Co2FeMn8Pt (Pm, monoclinic) | DFT-PBEsol (remark: doubtful) | volume of the unit cell 132.5 Å³ | number of formula units Z 1
Hf3S6Se2Ti (Cm, monoclinic) | HSE06+D3 | unit-cell volume 545.1 Å³ | number of formula units Z 2
BrCuO2Pb (Cmmm, orthorhombic) | r2SCANh | cell volume V (20 atoms) 388.2 Å³ | volume per atom 19.41 Å³
PdPtBe2 (I4/mmm) | DFT-r2SCAN | volume of the conventional unit cell (Z = 2) 89.84 Å³
Cd4HgSTe4 (Cm) | vdW-DF | unit-cell volume (20 atoms) 725.0 Å³ | volume per atom 36.25 Å³
O4Rb2Te (I-42m, tetragonal) | SCAN+rVV10 | unit cell volume 402.6 Å³ | number of atoms in the cell 14 | volume per atom 28.76 Å³
tetragonal C2Sr | PET-OMat (a learned potential that was trained on PBE), at its own relaxed structure and not DFT's | cell volume 115.4 Å³ | number of atoms in the cell 6
Ba4Se (Pm-3m, cubic) | r2SCAN+rVV10 | cell volume V (Z = 1) 276.4 Å³ | volume per atom 55.28 Å³
Al2CaS4 (I-4, tetragonal) | DFT-r2SCAN | cell volume 324.5 Å³ | number of formula units Z 2 | volume per atom 23.18 Å³
Hg2O5Pu (C2/c, monoclinic) | DFT-r2SCAN | unit cell volume (Z = 4) 502.4 Å³ | volume per atom 15.70 Å³
Mo2O3 (Ia-3, cubic) | r2SCAN+U | volume of the unit cell (Z = 16) 994.4 Å³
Ga8N3P5 (I-4m2, tetragonal) | DFT-PBE | unit cell volume 549.8 Å³ | number of formula units Z 2
F4LuNa (Pnma, orthorhombic) | DFT-r2SCAN | unit cell volume 280.6 Å³ | number of formula units Z 4
Re2S3Ta2Te5 (P3m1, trigonal) | rVV10 | volume of the conventional unit cell 288.8 Å³ | number of formula units Z 1
CaGa2O4 (C2, monoclinic) | DFT-r2SCAN | cell volume 381.1 Å³ | number of formula units Z 4
SrZn2SiAs (I4mm) | SG4 | volume of the unit cell (10 atoms) 196.1 Å³ | volume per atom 19.61 Å³
cryolite-type F6Na3Sc | DFT-PBEsol | unit cell volume 262.1 Å³ | number of formula units Z 2
sphalerite (SZn) | PET-OMat-S+D3(BJ) (machine-learned potential) | unit cell volume 155.7 Å³ | number of atoms in the cell 8
ilmenite-type MnO3Sn (R-3, rhombohedral) | r2SCAN+U | volume of the unit cell (hexagonal axes, 30 atoms) 363.3 Å³
AlBe4 (I4/m, tetragonal) | DFT-r2SCAN | cell volume V (10 atoms) 98.80 Å³ | volume per atom 9.880 Å³
ZnSiN2 (P21/c) | DFT-PBE | unit cell volume (16 atoms) 178.4 Å³ | volume per atom 11.15 Å³
B2C2Ti3 (R-3m, rhombohedral) | DFT-r2SCAN | volume of the conventional unit cell (hexagonal axes, Z = 3) 198.9 Å³
GaInO3 (R3c, rhombohedral) | DFT-PBEsol | volume of the unit cell (hexagonal axes) 331.9 Å³ | number of atoms in the cell 30
CuSe (P42/mmc, tetragonal) | PBE+U | cell volume 87.10 Å³ | number of atoms in the cell 4